Simulation summary

When Ru6Ag6ZnAlGe2Si2 in P4mm is calculated with r²SCAN, harmonic, the frequency of the lowest-lying optic mode at the Brillouin-zone centre (r²SCAN, imaginary taken as negative) is 20 cm^-1, the highest optical phonon frequency at the Gamma point calculated with r2SCAN without LO/TO splitting is 371 cm^-1, the lowest wavenumber of the cell-doubling phonons calculated with r2SCAN (negative if imaginary) is -81 cm^-1, the max. imag. phonon freq. (r2SCAN, listed as negative, 0 if none) is -81 cm^-1 and the highest lattice vibrational frequency from the r2SCAN meta-GGA is 372 cm^-1.